Simulation summary

When Sr2NBr(0001)/TbN(100) is calculated with r2SCAN+rVV10 with HSE06 band edges (remark: 4f levels left out), the VBO (Sr2NBr − TbN) is -1.84 eV and the CBO (Sr2NBr − TbN) is 0.31 eV.
We ran r2SCAN+rVV10 with HSE06 band edges on SiO2(100) [P41212]/CdTe(100) and found that its VBO (SiO2 − CdTe) is -4.05 eV and its CBO (SiO2 − CdTe) is 2.22 eV. Measurements on the interface of SiO2 with CdTe find a valence band offset of 4.7 eV (CdTe's edge is the higher, (111) face).
We ran r2SCAN+rVV10 with HSE06 band edges on CdGeAs2(101)/AgInSe2(101), coincidence cell 2 (remark: this method missed its lab check) and found that its VBO (CdGeAs2 − AgInSe2) is 0.85 eV and its CBO (CdGeAs2 − AgInSe2) is 0.42 eV.
When AlF3(0001)/BaAgSb(0001) is calculated with r2SCAN+rVV10 with HSE06 band edges, the VBO (AlF3 − BaAgSb) is -8.34 eV and the CBO (AlF3 − BaAgSb) is 2.05 eV.
We ran r2SCAN+rVV10 with HSE06 band edges on As2O5(100)/AlSb(100) and found that its VBO (As2O5 − AlSb) is -3.91 eV and its CBO (As2O5 − AlSb) is -1.68 eV.
When BP(110)/cubic GaN(110) is calculated with r2SCAN+rVV10, the VBO (BP − GaN) is 1.86 eV.
We ran r2SCAN+rVV10 with HSE06 band edges on BAs(110)/SrCaSi(001) and found that its VBO (BAs − SrCaSi) is -0.18 eV and its CBO (BAs − SrCaSi) is 0.73 eV.
We ran r2SCAN+rVV10 with HSE06 band edges on InN(10-10)/K2PtS2(011) and found that its VBO (InN − K2PtS2) is 0.185 eV and its CBO (InN − K2PtS2) is -1.54 eV.
We ran r2SCAN+rVV10 with HSE06 band edges on P-3m1 Ge2As2Te5(0001) on P63/m Ca5P3O12F(11-20) and found that its VBO (Ge2As2Te5 − Ca5P3O12F) is 2.79 eV and its CBO (Ge2As2Te5 − Ca5P3O12F) is -4.31 eV.
When AgGaTe2(110)/AlSb(110) is calculated with r2SCAN+rVV10 with dielectric-dependent hybrid r2SCAN band edges (remark: not checked against measurements), the VBO (AgGaTe2 − AlSb) is -0.15 eV and the CBO (AgGaTe2 − AlSb) is -0.67 eV.
When Fd-3m Ge(100) on F-43m ZnTe(100) is calculated with r2SCAN+rVV10 with HSE06 band edges, the VBO (Ge − ZnTe) is 1.15 eV and the CBO (Ge − ZnTe) is -0.21 eV. Experiment gives the interface of Ge with ZnTe a valence band offset of 0.95 eV (Ge's edge is the higher, Ge overlayer on f substrate, photoemission) and a conduction band offset of 0.64 eV (ZnTe's edge is the higher, amorphous Ge on cleaved ZnTe, photoemission).
We ran r2SCAN+rVV10 with HSE06 band edges on F-43m ZnSe(110) on Fm-3m CeO2(110) and found that its VBO (ZnSe − CeO2) is 2.26 eV and its CBO (ZnSe − CeO2) is 1.13 eV.
When Al4CO4(110)/YAlO3(110) is calculated with r2SCAN+rVV10 with HSE06 band edges, the VBO (Al4CO4 − YAlO3) is 0.26 eV and the CBO (Al4CO4 − YAlO3) is -1.89 eV.
We ran r2SCAN+rVV10 with HSE06 band edges on P4/nmm AgLaOS(001) on Ia-3 Lu2O3(110) and found that its VBO (AgLaOS − Lu2O3) is 1.18 eV and its CBO (AgLaOS − Lu2O3) is -2.14 eV.
When R-3c InF3(01-12) on Fd-3m CoCr2O4(111) is calculated with r2SCAN+rVV10 with HSE06 band edges, the VBO (InF3 − CoCr2O4) is -4.09 eV and the CBO (InF3 − CoCr2O4) is -1.50 eV.
We ran r2SCAN+rVV10 with HSE06 band edges on I-42m Cu2ZnSiTe4(001) on P63/mmc MoTe2(0001) and found that its VBO (Cu2ZnSiTe4 − MoTe2) is 0.792 eV and its CBO (Cu2ZnSiTe4 − MoTe2) is 0.462 eV.